DFT results

Calculations on Li2BaNpF8 (space group C2) with r2SCAN meta-GGA yield a total magnetic moment per atom of 0.25 μ_B/atom. With r2SCAN meta-GGA, we obtain for Ti3CrIr2 (space group Cmmm) a total magnetic moment per atom of 0.00 μ_B/atom. With r2SCAN meta-GGA, we obtain for CdMn2TiO6 (space group R3) a total magnetic moment per atom of 0.80 μ_B/atom. Calculations on ordered FrMg0.5Zn1.5F6 (space group R-3m) with r2SCAN meta-GGA yield a total magnetic moment per atom of 0.11 μ_B/atom. With r2SCAN meta-GGA, we obtain for SrRh3Cu2 (space group P6/mmm) a total magnetic moment per atom of 0.00 μ_B/atom. With HSEsol, we obtain for Ca3MoO6 (space group P21/c) a total magnetic moment per atom of 0.00 μ_B/atom. Calculations on WSb2Se5 (space group P1) with r2SCAN+rVV10 yield a total magnetic moment per atom of 0.00 μ_B/atom. With r2SCAN meta-GGA, we obtain for MnCo3Ga2 (space group Cmmm) a total magnetic moment per atom of 0.00 μ_B/atom. With r2SCAN+D4, we obtain for As2TeSe2 (space group R3m) a total magnetic moment per atom of 0.00 μ_B/atom. With r2SCAN meta-GGA, we obtain for Sr2NiN2 (space group I4/mmm) a total magnetic moment per atom of 0.00 μ_B/atom. With r2SCAN meta-GGA, we obtain for Ti6AuSb (space group Pm-3) a total magnetic moment per atom of 0.00 μ_B/atom. Calculations on Fe4Co (space group Fmmm) with r2SCAN meta-GGA yield a total magnetic moment per atom of 2.48 μ_B/atom. With B3LYP, we obtain for cubic vanadium(III) nitride (remark: in its own antiferromagnetic order) a total magnetic moment per atom of 0.00 μ_B/atom. With r2SCAN+rVV10, we obtain for Sr4Th8Sn3Bi4Sb5 (space group P3m1) a total magnetic moment per atom of 0.00 μ_B/atom. Calculations on Sr3PbCu2O6 (space group C2) with vdW-DF-cx yield a total magnetic moment per atom of 0.00 μ_B/atom. With rev-vdW-DF2, we obtain for Pr2NdSi2 (space group P4/mbm) (remark: 4f moments left out) a total magnetic moment per atom of 0.00 μ_B/atom.